compound, symmetry, functional, result
InSn, P4/mmm, r²SCAN, cell volume 53.96 Å³; number of formula units Z 1; volume per atom 26.98 Å³
SiSn, P3̄m1, PBEsol, cell volume 105.9 Å³; number of formula units Z 2; volume per atom 26.46 Å³
Hg3Zn3S2Se4, P3m1, PBEsol, cell volume (Z = 1) 293.9 Å³
Al2GaS3, C2/m, rev-vdW-DF2, cell volume 527.0 Å³; number of atoms in the cell 24
SnSi₂Ge, Imm2, r²SCAN, cell volume 384.6 Å³; number of atoms in the cell 16; volume per atom 24.03 Å³
double perovskite SFMO, I4/m, r²SCAN, cell volume 245.0 Å³; number of atoms in the cell 20
TaS₂Br₂, C2/m, r2SCAN+rVV10, cell volume 483.2 Å³; number of formula units Z 4
Li₃VSe₄, P4̄3m, LDA, cell volume (8 atoms) 213.7 Å³; volume per atom 26.72 Å³
Fr₃BiBr₆, P4₂/m, r2SCAN+rVV10, cell volume (Z = 2) 797.0 Å³; volume per atom 39.85 Å³
LaIrAs2, R-3m, TM, "cell volume (hexagonal axes, 12 atoms) 240.6 Å³"
Cs₂CrS₂, Ibam, PBE, cell volume (Z = 4) 663.4 Å³
AgAl₇, Cmmm, r²SCAN, cell volume (Z = 2) 259.1 Å³; volume per atom 16.19 Å³